K₅Ge₂Se₅ (P1̄) by the Bethe-Salpeter equation (on r2SCAN's bands) → S_1 exciton binding energy (BSE) 0.467 eV, energy of the first bright exciton relative to the lowest singlet exciton 0.000 meV, energy difference ΔE between the first non-dark singlet state and the lowest singlet state 0.000 meV, f_osc (first bright exciton, optimal polarization) 2.4 per nm³, singlet–triplet exchange splitting of the lowest exciton 344.2 meV